Q: What does MS-B86bl give for Hf2CrN3 in I4/mmm (remark: another spin order may be lower)?
A: The total spin moment is 2.60 μB/formula unit.

Q: What does DFT (PBEsol) give for Heusler MnNi₂Sn in Fm3̄m?
A: The total spin moment is 4.03 μB/formula unit.

Q: What does HISS give for Au₄FeGa₂Mn in P4/mmm (remark: another spin order may be lower)?
A: The total spin moment is 7.71 μB/formula unit.

Q: What does r2SCAN+rVV10 give for MoSe4 in P21?
A: The total spin moment is 0.00 μB/formula unit.

Task: estimate the DFT (r2SCAN) result for Ti₄VW₄ in I4/mmm.
Answer: total spin moment 0.00 μB/formula unit

Q: What does DFT (r2SCAN) give for Cs₃FeK₃O₄ in P6₃mc?
A: The total spin moment is 0.00 μB/formula unit.

Q: What does vdW-DF3-opt2 give for orthoferrite SmFeO₃ (remark: in its own antiferromagnetic order; 4f moments left out)?
A: The total spin moment is 0.00 μB/formula unit.

Q: What does DFT (r2SCAN) give for SSe₃Zn₄ in I4̄2m?
A: The total spin moment is 0.00 μB/formula unit.

Task: estimate the DFT (PBEsol) result for As₂CaRh₂ in P3₂21.
Answer: total spin moment 0.00 μB/formula unit

Task: estimate the DFT (r2SCAN) result for NbOs₆Ta in P6̄m2.
Answer: total spin moment 0.00 μB/formula unit

Task: estimate the optB86b-vdW result for Pb₂S₃ in C2/m.
Answer: total spin moment 0.00 μB/formula unit

Q: What does DFT (r2SCAN) give for Ag₁₆Ge₇Hg₈O₃₂Ru in P1 (remark: the magnetic order is undecided)?
A: The total spin moment is 1.02 μB/formula unit.